Calculated properties

| Formula | Symmetry | Case | Theory | Remark | Result |
|---|---|---|---|---|---|
| tetragonal Co₅B₂P | I4/mcm, no. 140 | - | r2SCAN meta-GGA | - | magnetization M 0.72 Bohr magnetons per atom |
| monoclinic La₆Ge₃TeSe₂ | C2/m, no. 12 | - | r2SCAN+rVV10 | - | DOS(E_F) 0.13 per eV per atom |
| tetragonal Rb₂TcBr₂Cl₄ | I4/mmm, no. 139 | - | r2SCAN+rVV10 | - | occupation n_4p per Rb atom 6.0; band center ε_4p − E_VBM of occupied Rb states -9.07 eV; occupation n_4d per Tc atom 5.2; band center ε_4d − E_VBM of occupied Tc states -2.68 eV; occupation n_4p per Br atom 5.4; band center ε_4p − E_VBM of occupied Br states -1.46 eV |
| tetragonal MgSc₂Pd₃ | P4/mmm, no. 123 | - | GGA-PBEsol | - | electron-phonon resistivity at 300 K 11.4 micro-ohm cm |
| orthorhombic Zr₅Al₂Sb | Fmmm, no. 69 | Bi-for-Sb substitution (BiSb), substitution level 1/4 | LAK | - | electronic DOS in a window of about ±0.4 eV centered on the Fermi energy 1.004 states/eV per atom |
| triclinic K₂SnSe₃ | P1̄, no. 2 | - | r2SCAN+rVV10 | - | average Bader volume per K atom 22.5 Å3; average Bader volume per Sn atom 21.5 Å3; average Bader volume per Se atom 42.9 Å3 |
| orthorhombic La₂MgO₄ | Cmce, no. 64 | - | r2SCAN meta-GGA | has imaginary modes | frequency of the most unstable phonon mode -56 cm⁻¹; max. phonon frequency 703 cm⁻¹; highest LO phonon frequency at Γ 703 cm⁻¹ |
| monoclinic Y₄Co₂Ga₅ | P2/m, no. 10 | - | r2SCAN meta-GGA | - | mean Bader charge on yttrium atoms 1.54 e; mean Bader charge on cobalt atoms -1.05 e; mean Bader charge on gallium atoms -0.81 e |
| orthorhombic BaIrS₂ | Cmcm, no. 63 | - | GGA-PBEsol | - | average volume per atom 23.8 Å³/atom |
| monoclinic SrSc₂Hf₂N₅(001) | C2/m, no. 12 | - | r2SCAN meta-GGA | - | workfunction 2.25 eV |
| Ba3Sc2GeV2AsO5 | I4mm | double counting: following, bands: pbesol, kelvin: 600 | PBEsol+DMFT at 600 K | - | magnetic-ion character at the poorer band edge in DMFT, set to 0 if gapless or if a wide band determines the gap 0.00 % |
| UMoB4 | Cmmm | - | r2SCAN meta-GGA | - | (ρλ)_max (worst transport axis) 33.3 ×10⁻¹⁶ Ω m² |
| Pt6GaSb | P4/mmm | - | r2SCAN meta-GGA | - | average volume per atom 15.8 Å³/atom |
| rhombohedral Y₃RhO₆ | R3̄, no. 148 | T/K = 600 | r2SCAN meta-GGA | - | 50% quantile of the κ_L-weighted phonon frequency distribution for a 100 nm grain size 77 cm⁻¹; 90% quantile of the κ_L-weighted phonon frequency distribution for a 100 nm grain size 201 cm⁻¹ |
| monoclinic Mg₂MnTaO₆ | P2₁/m, no. 11 | - | r2SCAN+U shifted to the HSE06 gap | - | zero-frequency electronic refractive index 2.09; high-frequency dielectric constant 4.37; refractive index at 589 nm 2.17; long-wavelength birefringence 0.084; 589 nm birefringence 0.131; threshold energy for direct absorption of 1 per micrometer 2.82 eV |
| tetragonal Sc₂VO₄(PO₄) | I4̄m2, no. 119 | (310) surface | r2SCAN meta-GGA | - | surface energy σ 0.82 J/m2 |